{"compound": "ClLuTe", "space_group": "Pmmn", "method": "HSE06+D3", "calculated lowest direct bandgap [eV]": 2.00, "density [g/cm^3]": 6.21, "energy relative to the most stable decomposition products [meV/atom]": 46}
{"compound": "β-tellurium(VI) oxide", "method": "r2SCAN+rVV10", "density [g/cm^3]": 6.42, "energy relative to the most stable decomposition products [meV/atom]": -74, "cohesive energy per atom [eV/atom]": 3.78, "experiment": "density 5.07 g/cm³"}